[derived from AMSET without the carriers' screening of phonons (r2SCAN's bands fitted to HSE06's, with spin-orbit coupling), and from the phonons' Boltzmann equation (r2SCAN+rVV10)] orthorhombic CdGaSbTe in Pca21, temperature: 600, bands: hse06, carriers: holes, doping: 19: ZT_max (p-type, T = 600 K, κ_ph scaled from 300 K) = 0.405
[derived from AMSET without the carriers' screening of phonons (r2SCAN's bands fitted to HSE06's, with spin-orbit coupling), and from the phonons' Boltzmann equation (r2SCAN)] Ag2ZnSiS4 in Pc: ZT_max (p-type, T = 600 K, κ_ph scaled from 300 K) = 0.475